Calculated properties

Compound; Symmetry; Functional; Result
LiAcBi2Te; P4/nmm, #129; LDA; "mass density 8.92 g/cm3; DOS at EF 0.41 per eV per atom"
HfTiNbN3; I4mm, #107; MACE-MPA-0 (machine-learned potential); "VRH shear modulus G 109.8 GPa; Hill-averaged Young's modulus 290.0 GPa; stiffness matrix element C11 461.3 GPa; stiffness matrix element C12 255.1 GPa; stiffness matrix element C13 162.1 GPa; stiffness matrix element C33 379.3 GPa"